Computed values

EuTiV₂O₈ in C2, monoclinic
functional: r²SCAN
europium 5d occupation number per atom: 0.8
occupied Eu 5d band centre relative to E_F: -5.55 eV
europium 4f occupation number per atom: 6.6
occupied Eu 4f band centre relative to E_F: -0.37 eV
titanium 3d occupation number per atom: 1.9
occupied Ti 3d band centre relative to E_F: -6.13 eV

C30H34Co2N4O8 in P-1
functional: r²SCAN+rVV10
nitrogen 2p occupation number per atom: 3.4
occupied N 2p band centre relative to the VBM: -5.41 eV
hydrogen 1s occupation number per atom: 0.7
occupied H 1s band centre relative to the VBM: -6.06 eV
cobalt 3d occupation number per atom: 7.2
occupied Co 3d band centre relative to the VBM: -2.06 eV

Ba6Pt2AsI3 in C2/m
functional: r²SCAN+rVV10
arsenic 4p occupation number per atom: 5.0
occupied As 4p band centre relative to E_F: -1.99 eV
iodine 5p occupation number per atom: 5.7
occupied I 5p band centre relative to E_F: -4.98 eV

Pd₁₅Sn₄Bi in P4/mmm, tetragonal
functional: r²SCAN
bismuth 6s occupation number per atom: 1.7
occupied Bi 6s band centre relative to E_F: -11.49 eV
bismuth 6p occupation number per atom: 2.9
occupied Bi 6p band centre relative to E_F: -4.84 eV

Ru₃Be₁₇ in Im-3, cubic
functional: r²SCAN
ruthenium 4d occupation number per atom: 7.2
occupied Ru 4d band centre relative to E_F: -2.69 eV

HgVTeO₆ in C2/c, monoclinic
functional: r²SCAN
tellurium 5p occupation number per atom: 1.2
occupied Te 5p band centre relative to the VBM: -6.72 eV
oxygen 2p occupation number per atom: 5.0
occupied O 2p band centre relative to the VBM: -3.99 eV

ReTc in P-6m2, hexagonal
functional: r²SCAN
rhenium 5d occupation number per atom: 5.9
occupied Re 5d band centre relative to E_F: -2.98 eV
technetium 4d occupation number per atom: 6.1
occupied Tc 4d band centre relative to E_F: -2.64 eV

Ag₂PbGaF₈ in P2/m, monoclinic
functional: r²SCAN
silver 4d occupation number per atom: 9.6
occupied Ag 4d band centre relative to the VBM: -1.57 eV
lead 6s occupation number per atom: 1.9
occupied Pb 6s band centre relative to the VBM: -5.01 eV
lead 6p occupation number per atom: 0.6
occupied Pb 6p band centre relative to the VBM: -3.99 eV

CsRb₃Cd₂Ge₂ in Pm, monoclinic
functional: r²SCAN
cesium 5p occupation number per atom: 6.0
occupied Cs 5p band centre relative to the VBM: -10.10 eV
rubidium 4p occupation number per atom: 6.0
occupied Rb 4p band centre relative to the VBM: -12.75 eV
cadmium 4d occupation number per atom: 10
occupied Cd 4d band centre relative to the VBM: -8.80 eV

EuAl₂ in Fd-3m, cubic
functional: r²SCAN
europium 5d occupation number per atom: 1.9
occupied Eu 5d band centre relative to E_F: -2.25 eV
europium 4f occupation number per atom: 6.8
occupied Eu 4f band centre relative to E_F: -0.42 eV
aluminum 3p occupation number per atom: 2.0
occupied Al 3p band centre relative to E_F: -2.76 eV

MnPd₁₅Sb₄ in P4/mmm, tetragonal
functional: r²SCAN
antimony 5p occupation number per atom: 3.0
occupied Sb 5p band centre relative to E_F: -5.07 eV

HfZr₁₂In₃ in P4/mmm, tetragonal
functional: r²SCAN
indium 5p occupation number per atom: 2.5
occupied In 5p band centre relative to E_F: -2.33 eV

KBPO₄F in Cc, monoclinic
functional: r²SCAN
oxygen 2p occupation number per atom: 5.0
occupied O 2p band centre relative to the VBM: -2.66 eV
fluorine 2p occupation number per atom: 5.6
occupied F 2p band centre relative to the VBM: -3.67 eV

Sc₃Zr₈ in C2/m, monoclinic
functional: r²SCAN
scandium 3d occupation number per atom: 1.7
occupied Sc 3d band centre relative to E_F: -1.22 eV
zirconium 4d occupation number per atom: 3.2
occupied Zr 4d band centre relative to E_F: -1.28 eV

Ba₃Sr₄O₇ in Immm, orthorhombic
functional: r²SCAN
barium 5p occupation number per atom: 5.9
occupied Ba 5p band centre relative to the VBM: -10.71 eV
oxygen 2p occupation number per atom: 5.4
occupied O 2p band centre relative to the VBM: -1.07 eV

LiCrAsO in Pmma
functional: r²SCAN
chromium 3d occupation number per atom: 4.7
occupied Cr 3d band centre relative to E_F: -2.50 eV
arsenic 4s occupation number per atom: 1.7
occupied As 4s band centre relative to E_F: -10.72 eV
arsenic 4p occupation number per atom: 3.7
occupied As 4p band centre relative to E_F: -2.54 eV

Tl₂AgBr₃Cl in Amm2, orthorhombic
functional: r²SCAN+rVV10
thallium 6s occupation number per atom: 2.0
occupied Tl 6s band centre relative to the VBM: -3.57 eV
thallium 6p occupation number per atom: 0.8
silver 4d occupation number per atom: 9.6
occupied Ag 4d band centre relative to the VBM: -3.93 eV
bromine 4p occupation number per atom: 5.3

NaPb₂LaS₄ in I4/mmm, tetragonal
functional: r²SCAN+rVV10
sulfur 3p occupation number per atom: 4.8
occupied S 3p band centre relative to the VBM: -2.52 eV

YAgCr₂O₈ in I-4m2, tetragonal
functional: r²SCAN
silver 4d occupation number per atom: 9.8
occupied Ag 4d band centre relative to the VBM: -1.10 eV
yttrium 4d occupation number per atom: 1.1
occupied Y 4d band centre relative to the VBM: -4.12 eV
chromium 3d occupation number per atom: 3.9
occupied Cr 3d band centre relative to the VBM: -4.93 eV

ZnCrP₂O₇ in P-1, triclinic
functional: r²SCAN+U
zinc 3d occupation number per atom: 10
occupied Zn 3d band centre relative to the VBM: -6.02 eV
chromium 3d occupation number per atom: 4.4
occupied Cr 3d band centre relative to the VBM: -1.31 eV
phosphorus 3p occupation number per atom: 1.0
occupied P 3p band centre relative to the VBM: -7.41 eV

YRu₂Ge₃ in Cmcm, orthorhombic
functional: r²SCAN
yttrium 4d occupation number per atom: 2.1
occupied Y 4d band centre relative to E_F: -2.74 eV
ruthenium 4d occupation number per atom: 7.5
occupied Ru 4d band centre relative to E_F: -2.56 eV
germanium 4s occupation number per atom: 1.4
occupied Ge 4s band centre relative to E_F: -8.76 eV

NbAsO₄ in Pna2₁, orthorhombic
functional: r²SCAN
oxygen 2p occupation number per atom: 4.9
occupied O 2p band centre relative to the VBM: -2.80 eV

Ti3NiIr2InAl2 in Amm2
functional: r²SCAN
titanium 3d occupation number per atom: 2.8
occupied Ti 3d band centre relative to E_F: -2.32 eV
nickel 3d occupation number per atom: 8.9
occupied Ni 3d band centre relative to E_F: -2.34 eV
iridium 5d occupation number per atom: 8.0
occupied Ir 5d band centre relative to E_F: -3.46 eV

RaSrAmSbO₆ in P-1, triclinic
functional: r²SCAN
antimony 5p occupation number per atom: 1.1
occupied Sb 5p band centre relative to the VBM: -6.32 eV
oxygen 2p occupation number per atom: 5.1
occupied O 2p band centre relative to the VBM: -4.04 eV